| crystal | space group | case | functional | assured m*_DOS,h (G₀W₀) [m0] | G0W0 Fermi surface complexity factor for holes | assured hole complexity factor (G0W0) |
|---|---|---|---|---|---|---|
| Ra6Zr2Ti3SnO18 | P-3m1 | start: r²SCAN, carriers: holes | G0W0@r2SCAN | 1.53 | 1.8 | 1.8 |